Calculated properties

HSE06 hybrid DFT predicts that Nb4Co5Bi5 (space group I-4) has a theoretical energy gap of 1.3 eV. HSE06 hybrid DFT predicts that L10 VIr (space group #123) has a theoretical energy gap of 0.0 eV.